Al-site Si in AgAlCd₂Te₄ (I-42m, no. 121) was studied in r2SCAN+rVV10 with HSE06 band edges, where its zero-phonon energy for hole capture at a centre of charge 0 equals 1.50 eV, its lattice relaxation energy for hole capture by the 0 charge state equals 0.29 eV, its average vibrational quantum for hole capture by a center of charge 0 equals 16 meV, its lower bound on the Huang–Rhys factor S for hole capture in charge state 0 equals 18.2, its ΔE_b (classical, nonradiative hole capture, q = 0) equals 1.26 eV and its peak photon energy emitted if hole capture by the 0 charge state is radiative equals 1.21 eV.
Within r²SCAN, NbPt₃Si (Cmcm, no. 63) is found to have a volume of 15.7 A^3/atom.